Calculations on C₂H₅F₆N₂Bi (P2₁/c) with rVV10 yield a cell volume (64 atoms) of 737.2 Å³ and a volume per atom of 11.52 Å³. With DFT-PBEsol, we obtain for γ-MoC (P-6m2) a cell volume V of 20.31 Å³ and a number of formula units Z of 1. With DFT-r2SCAN, we obtain for Ni₂Pd₆Ag (I4/mmm) a cell volume V (Z = 2) of 257.2 Å³. With DFT-r2SCAN, we obtain for BaAcGa₃O₇ (Cmm2) a cell volume V of 743.5 Å³, a number of atoms in the cell of 48 and a volume per atom of 15.49 Å³. With DFT-HSE06, we obtain for CuInSn (Ima2) a volume of the conventional unit cell (12 atoms) of 243.4 Å³. Calculations on Zn2Ti2SnO8 (C2/m) with DFT-r2SCAN yield a conventional cell volume (Z = 2) of 301.5 Å³ and a volume per atom of 11.60 Å³. With HSEsol, we obtain for RbPb26Se26F (Fm-3m) a cell volume V of 6104 Å³ and a number of atoms in the cell of 216. Calculations on Cd₅Se₃Te₂ (Immm) with DFT-r2SCAN yield a volume of the unit cell of 501.1 Å³ and a number of formula units Z of 2. With DFT-r2SCAN, we obtain for K2VFCl4 (P4/mmm) a unit cell volume (Z = 1) of 204.1 Å³. Calculations on Hg₃SeTe₂ (Pmm2) with DFT-PBEsol yield a cell volume V (12 atoms) of 390.5 Å³ and a volume per atom of 32.54 Å³. Calculations on Sc₂InAl₂N₅ (Immm) with DFT-r2SCAN yield a unit cell volume of 211.5 Å³ and a number of formula units Z of 2. Calculations on orthorhombic LaGaO₃ (Pnma) with revTPSS yield a cell volume (Z = 4) of 238.2 Å³. Calculations on CsSnSbBr₆ (P312) with DFT-r2SCAN yield a unit cell volume of 392.8 Å³ and a number of atoms in the cell of 9. Calculations on Ba₂ZnF₇ (C2/c) with DFT-r2SCAN yield a unit cell volume (Z = 4) of 628.8 Å³. With rev-vdW-DF2, we obtain for YHBr (R-3m) a conventional cell volume (hexagonal axes) of 359.5 Å³ and a number of atoms in the cell of 18. Calculations on TlCuTe (P-6m2) with r²SCAN+rVV10 yield a unit cell volume of 81.72 Å³ and a number of atoms in the cell of 3.